First-principles data

| Crystal | Space group | Case | Functional | Distance from the dopant's acceptor transition level to the nearer of the VBM and CBM [eV] |
|---|---|---|---|---|
| orthorhombic GaZnON | Pmn21 | lithium on the zinc site | derived from HSE06, and from the study of a defect (r2SCAN, against HSE06's band edges, with one trapped carrier's self-interaction removed) | 0.96 |